DFT results

We ran DFT-PBEsol on Zn3HgCsAs3 (Pmm2) and found that its lowest zone-centre optic mode frequency (negative when imaginary) is -55.38 cm^-1.
We ran DFT-r2SCAN on Ag2HgGeSe4 (I-42m) and found that its lowest zone-centre optic mode frequency (negative when imaginary) is 15.68 cm^-1.
When MgBaSe2 (Cmcm) is calculated with DFT-r2SCAN, the lowest zone-centre optic mode frequency (negative when imaginary) is -33.53 cm^-1.
We ran DFT-r2SCAN on BeOsSi (I4mm) and found that its lowest zone-centre optic mode frequency (negative when imaginary) is 287.0 cm^-1, its lattice thermal conductivity at room temperature, averaged over x, y and z is 30.13 W m-1 K-1, its lattice thermal conductivity perpendicular to the c axis at room temperature is 30.62 W m-1 K-1, its κL along the c axis at room temperature is 29.13 W m-1 K-1 and its κl,avg (300 K, no isotope scattering) is 31.31 W m-1 K-1.
When RhPSe (P213) (under 10 GPa pressure) is calculated with DFT-r2SCAN, the lowest zone-centre optic mode frequency (negative when imaginary) is 152.9 cm^-1.
We ran DFT-PBEsol on Tl2HgSiTe4 (I-42m) and found that its lowest zone-centre optic mode frequency (negative when imaginary) is 19.88 cm^-1.
When cesium hydrogen sulfide (I4/m) is calculated with r2SCAN+D3(BJ), the lowest zone-centre optic mode frequency (negative when imaginary) is 38.73 cm^-1, the relative permittivity εr (electronic contribution, averaged over directions) is 3.292, the zero-frequency electronic refractive index (directional average) is 1.815 and the signed birefringence (nε − nω) is -0.035.
When CaLaPO (R-3m) is calculated with MACE-MPA-0 (machine-learned potential), the lowest zone-centre optic mode frequency (negative when imaginary) is 76.20 cm^-1.